Calculated properties

| Compound | Space group | Method | Result |
|---|---|---|---|
| IrSc2Si2 | C2/m | r2SCAN meta-GGA | free-carrier plasma energy without interband screening 2.65 eV; smallest principal Drude plasma energy ħω_p 2.19 eV; energy of the lowest-lying plasmon 18.25 eV; solar absorptance of an opaque sample 51 %; visible transmittance T_vis at a film thickness of 10 nm 28 %; width of the hyperbolic frequency range 0.00 eV |
| 3C-RuBaO3 | - | r2SCAN meta-GGA | free-carrier plasma energy without interband screening 4.17 eV; energy of the lowest-lying plasmon 1.60 eV; spectral width of the transmission window above the plasmon 0.32 eV; solar absorptance of an opaque sample 58 %; visible transmittance T_vis at a film thickness of 10 nm 80 %; average interband ε₂ between 800 and 2500 nm 1.2 |